DFT results

melt-quenched amorphous Si₀.₅₃Al₀.₄₇O₀.₉₀₁N₀.₅₇₆
functional: r2SCAN+rVV10
remark: a learned potential made the glass
vibrational entropy at 300 K: 1.46 k_B per atom
zero-point energy: 101 meV/atom

melt-quenched amorphous 85.2Ta₂O₅-14.8ZrO₂ (mol%)
functional: r2SCAN+rVV10
remark: a learned potential made the glass
vibrational entropy at 300 K: 2.44 k_B per atom
zero-point energy: 71.5 meV/atom